When Na₃Tl₂NiO₆ (No. 12) is calculated with r2SCAN+U, the volume of the conventional unit cell is 294.5 Å³, the number of atoms in the cell is 24 and the volume per atom is 12.27 Å³.

When α-ZrSi (No. 62) is calculated with PBE+D3, the unit cell volume (8 atoms) is 137.3 Å³.

We ran HSEsol on MgZn₂BeTe₄ (No. 82) and found that its unit cell volume (Z = 2) is 440.2 Å³.

When Y₃LuCu₄C₄ (No. 121) is calculated with PBEsol, the volume of the conventional unit cell (24 atoms) is 365.0 Å³.

We ran r2SCAN on MgGaF₃ (No. 99) and found that its unit cell volume (5 atoms) is 63.40 Å³.

We ran r2SCAN+rVV10 on K₂Hf₃Se₆ (No. 12) and found that its unit cell volume is 580.8 Å³ and its number of formula units Z is 2.

When K2Li2ZrSe4 (C2/m) is calculated with PBEsol, the volume of the conventional unit cell is 426.7 Å³ and the number of atoms in the cell is 18.

When hcp Cd (No. 194) is calculated with PBEsol, the volume of the unit cell (2 atoms) is 42.22 Å³.

When SnSiGe₂ (No. 25) is calculated with SCAN+rVV10, the cell volume V is 98.22 Å³ and the number of formula units Z is 1.

When Sr₂In (No. 189) is calculated with r2SCAN, the cell volume (Z = 3) is 366.3 Å³.

We ran MACE-MPA-0 (machine-learned potential) on Ta2VN3 (P-6) and found that its unit-cell volume (6 atoms) is 62.90 Å³.

When Ta₂WPt (No. 40) is calculated with BEEF-vdW, the unit cell volume is 273.0 Å³ and the number of atoms in the cell is 16.

When thiourea (CH₄N₂S) (No. 62) is calculated with r2SCAN+D3(BJ), the conventional cell volume (32 atoms) is 334.4 Å³.

When Zr₄MnN₂ (No. 63) is calculated with r2SCAN, the unit cell volume (Z = 4) is 434.0 Å³ and the volume per atom is 15.50 Å³.

When Ga₂TeSe (No. 160) is calculated with revPBE+D3(BJ), the unit cell volume (hexagonal axes) is 318.2 Å³ and the number of formula units Z is 3.

When Ag₃Cd₂PO₆ (No. 12) is calculated with HSE06, the volume of the conventional unit cell is 321.5 Å³ and the number of formula units Z is 2.